LiNbO3-type MgTiO3 (space group R3c), Mg on Ti's site
functional: r2SCAN with HSE06 band edges
ε(2-/-) − Ev: 1.48 eV
Ec − ε(2-/-): 3.63 eV

rhombohedral Ca₄NiO₆ (space group R3̄c), Oᵢ defect
functional: HSE06
ε(+/2+) − Ev: 0.28 eV
Ec − ε(+/2+): 2.76 eV
ε(0/+) − Ev: 0.39 eV
Ec − ε(0/+): 2.65 eV